Computed values

Calculations on rhombohedral CaBi2Te2S2 in #166 with rev-vdW-DF2 yield a computed least direct gap of 0.89 eV.

With DFT-HSE06, we obtain for monoclinic sodium neodymium osmium oxide (NaNd2OsO6) in #14 (remark: 4f levels left out) a computed least direct gap of 2.77 eV.

With DFT-HSE06, we obtain for tetragonal Ca2TiGeO6 in #83 a computed least direct gap of 4.85 eV, a density of 4.59 g/cm³ and an energy above competing phases of 58 meV/atom.

With DFT-HSE06, we obtain for monoclinic copper cobalt aluminum oxide (Cu2CoAlO4) in #10 a computed least direct gap of 2.81 eV.